Q: What does DFT (r2SCAN) give for an a-SiO2/mostly crystalline HfO2 interface with a 75/25 Ce/V mixed-oxide layer (remark: a learned potential made the glass)?
A: The ΔVth is -0.461 V, the extra thickness is 3.149 Å and the ΔE per cation vs. crystalline oxide is 0.378 eV.

Task: estimate the DFT (r2SCAN) result for CaZrGeO5 (P-1).
Answer: r.m.s. amplitude of vibration of calcium parallel to the a axis at 298 K 0.088 Å, r.m.s. amplitude of vibration of calcium parallel to the b axis at 298 K 0.080 Å, r.m.s. amplitude of thermal vibration of Ca along the c-axis at T = 298 K 0.140 Å, r.m.s. amplitude of vibration of zirconium parallel to the a axis at 298 K 0.070 Å, r.m.s. amplitude of vibration of zirconium parallel to the b axis at 298 K 0.065 Å and r.m.s. amplitude of thermal vibration of Zr along the c-axis at T = 298 K 0.065 Å

Q: What does PBEsol+D3(BJ) give for B1 cadmium sulphide (+1% uniaxial strain along [111], other dimensions held)?
A: The energy relative to the unstrained structure is 0.657 meV atom⁻¹ and the σ (uniaxial, tension positive) is 1.369 GPa.

Q: What does r2SCAN with HSE06 band edges give for the point defect N_{i} in ScWN3 (R3c) (remark: further charges may be stable)?
A: The emission linewidth at 300 K for hole capture by the +1 charge state is 0.52 eV.

Q: What does r2SCAN+rVV10 give for TlYMgCl6 (P-31c)?
A: The energy separation between the two highest valence bands is 0.48 eV.

Task: estimate the DFT (r2SCAN) result for PmTb3N4 (P2/c).
Answer: dNN(Tb–N) 2.45 Å and dNN(Pm–N) 2.51 Å

Task: estimate the DFT (r2SCAN) result for LaHfCo6B4 (Pmmm).
Answer: magnitude of CQ(Hf) 326 MHz and maximum hafnium nuclear quadrupole resonance (NQR) frequency 69.3 MHz

Task: estimate the DFT (r2SCAN) result for the neutral point defect V_{As} in luzonite Ga0.75Al0.25As (P-43m) (As-rich).
Answer: formation energy before relaxation 4.35 eV and change in total magnetization 1 μB

Task: estimate the r2SCAN+rVV10 with HSE06 band edges result for LaCuO2(01-12) (R-3m) deposited on MoTe2(0001) (P63/mmc).
Answer: valence band offset (film relative to the substrate) -0.59 eV and conduction band offset (film relative to the substrate) 2.02 eV

Task: estimate the hybrid DFT (HSE06) result for lithium nickelate (LiNiO2) (I41/a).
Answer: magnetic moment 0.00 μB/atom

Q: What does DFT (r2SCAN) give for Ag2CdSiSe2S2 (C2)?
A: The second-order elastic constant C44 is 21.8 GPa, the second-order elastic constant C55 is 14.7 GPa, the second-order elastic constant C66 is 20.3 GPa, the second-order elastic constant C15 is -3.1 GPa, the second-order elastic constant C25 is -0.3 GPa and the second-order elastic constant C35 is 4.2 GPa.

Q: What does BEEF-vdW give for the neutral point defect V_{C} (site 3 of 3) in ordered Hf0.2Zr0.8C (C2/m) (30-atom cell, from the pure elements) (remark: doubtful: it includes the strain energy of another functional's geometry)?
A: The ΔEf is 1.01 eV.

Task: estimate the DFT (r2SCAN) result for VNi12Zn3 (P4/mmm).
Answer: unscreened plasma frequency 3.28 eV, rms Fermi velocity ⟨v_F²⟩^(1/2) 2.82 ×10⁵ m/s, figure of merit ρ0λ 15.6 ×10⁻¹⁶ Ω m², ωp,min 2.48 eV, highest plasma frequency ωp in any direction 3.62 eV and ρλ product along the best axis 13.1 ×10⁻¹⁶ Ω m²

Q: What does DFT (r2SCAN) give for ordered CuIn0.5Ga0.5S2 (I-42m) (at 600 K)?
A: The phonon thermal conductivity in the a direction inside one 100 nm grain is 2.2 W/m-K, the single-grain lattice thermal conductivity κl (b axis, 100 nm grain) is 2.2 W/m-K and the intragranular κ_lat along the c axis (grain size 100 nm) is 1.7 W/m-K.

Q: What does hybrid DFT (HSE06) give for the BaNd2CoS5(001) surface (I4/mcm) (top layer a half-occupied layer of S, then Nd2S, from the bulk band edges) (remark: 4f levels left out)?
A: The surface EA is 4.34 eV.

Q: What does DFT (r2SCAN) give for NbFe2Pt3 (P4/mmm)?
A: The Nb quadrupolar asymmetry parameter ηQ is 0.00, the Vzz at the Fe nucleus is 3.97 ×10²¹ V/m² and the Fe quadrupolar asymmetry parameter ηQ is 0.00.

Q: What does r2SCAN+rVV10 give for Ni3Au3Te8 (R-3m)?
A: The Vzz at the Ni nucleus is -1.08 ×10²¹ V/m², the Ni quadrupolar asymmetry parameter ηQ is 0.74, the magnitude of CQ(Ni) is 4.25 MHz and the maximum nickel nuclear quadrupole resonance (NQR) frequency is 2.31 MHz.

Q: What does r2SCAN with HSE06 band edges give for the point defect V_{Sr} in strontium stannate (SrSnO3) (Cmcm) (remark: further charges may be stable)?
A: The number of unpaired electrons per defect of charge +2 is 0.00, the number of unpaired electrons per defect of charge -1 is 1 and the number of unpaired electrons per defect of charge -2 is 0.00.

Task: estimate the hybrid DFT (HSE06) result for Al on Ti's site next to interstitial H in anatase TiO2 (I41/amd).
Answer: E_bind for Al_{Ti}[0] + H_{i}[+] ⇌ (Al_{Ti}–H_{i})[+] (positive if bound) 0.15 eV and E_bind for Al_{Ti}[-] + H_{i}[+] ⇌ (Al_{Ti}–H_{i})[0] (positive if bound) 0.23 eV

Task: estimate the DFT (r2SCAN) result for WRu3 (Imm2).
Answer: V/N 14.1 Å³ per atom

Task: estimate the DFT (r2SCAN) result for CaCoZn (Cm).
Answer: maximum ρλ over the transport axes 61.9 ×10⁻¹⁶ Ω m² and current spin polarization 63 %

Q: What does DFT (r2SCAN) give for NaCrSe2 (R-3m)?
A: The rms vibrational amplitude of sodium along a single axis at T = 298 K is 0.130 Å, the rms vibrational amplitude of chromium along a single axis at T = 298 K is 0.081 Å and the rms vibrational amplitude of selenium along a single axis at T = 298 K is 0.087 Å.

Task: estimate the RPA+ on HSE06's orbitals result for Na_{i} diffusion in yttrium trifluoride (YF3) (orthorhombic, singly positive) (remark: this method missed its lab check).
Answer: migration energy along the [0 1 0] direction 1.26 eV

Q: What does DFT (r2SCAN) give for Sr2GaGeN (P21/m)?
A: The total (electronic + ionic) dielectric constant is 21.3.